DFT results

Te in R-3 by HSE06 with spin–orbit coupling => S_undoped(600 K) 28 μV/K, S_undoped(900 K) 42 μV/K
tantalum niobium arsenide (TaNb2As5) in Cmc2_1 by HISS => calculated band gap 0.00 eV
ZnCoFe4O8 in F-43m by r²SCAN+U => ΔHf -1.65 eV/atom
B3F13O2 in C2 by the Bethe-Salpeter equation for an X-ray absorption spectrum (on r²SCAN's bands) => O K-edge XANES first-peak cross section (BSE) 8.60 Mb
SrTcF6 in R-3 by HSE06 => calculated direct band gap 5.85 eV
lithium copper telluride (Li12Cu10Te11) in C2 by r²SCAN+rVV10 => density 5.69 g/cc, energy relative to competing phases 36 meV atom⁻¹, cohesive energy Ec 3.31 eV/atom
intermetallic SmCuSn in P6_3mc, hole-type charge carriers by HSE06 => thermopower at 900 K for a doping level of 1e+18 cm⁻³ -27 μV/K, thermopower at 900 K for a doping level of 1e+19 cm⁻³ -27 μV/K, thermopower at 900 K for a doping level of 1e+20 cm⁻³ -24 μV/K, thermopower at 900 K for a doping level of 1e+21 cm⁻³ 15 μV/K
ordered Sn0.5Ge0.4Si0.1 in Cm by optB88-vdW => ΔHf 0.04 eV/atom
vanadium sulfide (VS3) in P2_1/m, at T = 300 K by r²SCAN+rVV10 => lattice thermal conductivity κL in the a direction 9.6 W/mK, κL,b 13 W/mK, lattice thermal conductivity along the c axis 1.4 W/mK
yttrium vanadium oxide (Y2VO5) in C2/c by r²SCAN+U => V magnetic moment 0.71 μB
MgPt4P in P4/mmm by r2SCAN => G-modulus 39 GPa, modulus of elasticity 107 GPa
intermetallic Fe3Al2 in Fdd2 by r2SCAN => net spin moment 1.46 μB/atom
intermetallic SrPtZnAl in R3m by r2SCAN => bulk resistivity times mean free path along the axis where the product is largest 44.1 ×10⁻¹⁶ Ω m²
CoNi2 in Immm by r2SCAN => σ_abs/V for a small spherical nanoparticle in water at λ = 400–700 nm 12 μm²/μm³, σ_abs/V for a small spherical nanoparticle in water at λ = 700–1350 nm 3.4 μm²/μm³
barium zirconium selenide (BaZrSe3) in Cmmm by HLE16 => calculated minimum vertical band gap 0.694 eV
AlCuGeSe4 in I-4 by r2SCAN => K0 45 GPa
rubidium potassium plutonium bromide (RbK2PuBr6) in P2_1/c by r²SCAN+U => Rb 4p PDOS per atom integrated over occupied states 6.0, centroid of the occupied Rb 4p PDOS (E_VBM = 0) -10.03 eV, K 3p PDOS per atom integrated over occupied states 6.0, centroid of the occupied K 3p PDOS (E_VBM = 0) -12.93 eV, Pu 6d PDOS per atom integrated over occupied states 1.9, Pu 5f PDOS per atom integrated over occupied states 5.2
BiInTe in Pnma by r²SCAN+rVV10 and r²SCAN => frequency of the strongest Raman-active phonon 91 cm⁻¹, area percentage of the strongest Raman peak 51, Raman scattering efficiency of the most intense mode 95000 ×10⁻⁹ per cm per sr, total Raman scattering efficiency S 190000 ×10⁻⁹ per cm per sr, average ion-clamped dielectric constant 14.46
intermetallic RuAl12 in Im-3 by r2SCAN => optical reflectivity R at 450 nm 73 %, optical reflectivity R at 550 nm 71 %, optical reflectivity R at 633 nm 72 %, optical reflectivity R at 650 nm 72 %
Bi2Se2S in Immm by r²SCAN+rVV10 (remark: has imaginary modes) => largest imaginary phonon frequency -30 cm⁻¹, maximum phonon frequency 270 cm⁻¹, ωLO,max at Γ 270 cm⁻¹
YPt2In in P63/mmc by r²SCAN+rVV10 => ΔHf -1.06 eV/atom
intermetallic V2NiPd6 in Fmmm by r2SCAN => shortest V–Pd bond length 2.57 Å, shortest Ni–Pd bond length 2.61 Å
intermetallic Zr2Ni2Sn in P4/mbm, 119Sn Mössbauer parameters by r2SCAN => δIS (Sn, rel. to CaSnO3 or SnO2) 1.51 mm/s, Mössbauer quadrupole splitting of tin -0.86 mm/s, zz component of the Sn electric-field-gradient tensor in its principal axis system 10.4 ×10²¹ V/m², Sn-site field-gradient asymmetry parameter 0.00
CrPO2 in P2/c by HSE06 => size of the largest magnetic moment inside any chromium atomic sphere 2.42 μB